- MgZrCo (space group Cmcm): r2SCAN states at the Fermi level per eV per atom of its element (Zr 4d) 0.76, states at the Fermi level per eV per atom of its element (Co 3d) 0.51
- ordered ZrSb0.5As0.25P0.25 (space group P-3m1): r2SCAN states at the Fermi level per eV per atom of its element (Zr 4d) 0.47, states at the Fermi level per eV per atom of its element (Sb 5s) 0.005, states at the Fermi level per eV per atom of its element (Sb 5p) 0.041, states at the Fermi level per eV per atom of its element (As 4s) 0.001, states at the Fermi level per eV per atom of its element (As 4p) 0.025, states at the Fermi level per eV per atom of its element (P 3p) 0.023
- Pt7Cu4 (space group P1): r2SCAN states at the Fermi level per eV per atom of its element (Pt 5d) 1.27, states at the Fermi level per eV per atom of its element (Cu 3d) 0.33
- MgHf5Pd6 (space group Immm): r2SCAN states at the Fermi level per eV per atom of its element (Hf 5d) 1.05, states at the Fermi level per eV per atom of its element (Pd 4d) 0.23
- Hf4CuP (space group P4/mcc): r2SCAN states at the Fermi level per eV per atom of its element (Hf 5d) 0.94, states at the Fermi level per eV per atom of its element (Cu 3d) 0.15, states at the Fermi level per eV per atom of its element (P 3p) 0.12
- RbNiPu2Se4 (space group Cmcm): r²SCAN+rVV10 states at the Fermi level per eV per atom of its element (Ni 3d) 1.13, states at the Fermi level per eV per atom of its element (Pu 6d) 0.14, states at the Fermi level per eV per atom of its element (Pu 5f) 0.49, states at the Fermi level per eV per atom of its element (Se 4p) 0.070
- Ba3Au4Ga2 (space group C2/m): r2SCAN states at the Fermi level per eV per atom of its element (Ba 5d) 0.58, states at the Fermi level per eV per atom of its element (Au 5d) 0.074, states at the Fermi level per eV per atom of its element (Ga 4s) 0.054, states at the Fermi level per eV per atom of its element (Ga 4p) 1.16
- Pu7AsBr12 (space group R-3): r²SCAN+U states at the Fermi level per eV per atom of its element (Pu 6d) 0.23, states at the Fermi level per eV per atom of its element (Pu 5f) 1.40, states at the Fermi level per eV per atom of its element (As 4s) 0.001, states at the Fermi level per eV per atom of its element (As 4p) 0.077, states at the Fermi level per eV per atom of its element (Br 4p) 0.028